Calculated properties

crystal & symmetry & case & functional & r²SCAN+rVV10 κ$_{l}$,avg at T = 300 K [W m⁻¹ K⁻¹] & r2SCAN BTE phonon thermal conductivity κ$_{ph}$ in the direction of poorest heat conduction at 300 K [W m⁻¹ K⁻¹] & max/min LTC anisotropy at 300 K (DFT-r2SCAN + BTE) & r2SCAN BTE mode-averaged phonon linewidth normalized by frequency at 300 K [%] & ratio of coherence conductivity κ$_{c}$ to total lattice thermal conductivity κ$_{L}$ at 300 K (BTE with the r2SCAN functional) [%] \\
\hline
Al$_{2}$TeSe$_{4}$ & I4/m & temperature: 300 & Boltzmann equation in r2SCAN+rVV10 & 5 & 4.27 & 1.51 & 1.14 & 1.64 \\